HfV2N (#129) was studied in SevenNet-l3i5 (machine-learned potential), where its formation enthalpy equals -0.8 eV atom⁻¹.
Sr2Au4Ga3Ge (#115) was studied in r2SCAN, where its ε2 at 0.5 eV excluding the intraband (Drude) term equals 70, its ε2 at 0.75 eV excluding the intraband (Drude) term equals 51, its ε2 at 1 eV excluding the intraband (Drude) term equals 41, its ε2 at 1.25 eV excluding the intraband (Drude) term equals 36, its ε2 at 1.5 eV excluding the intraband (Drude) term equals 27 and its ε2 at 2 eV excluding the intraband (Drude) term equals 16.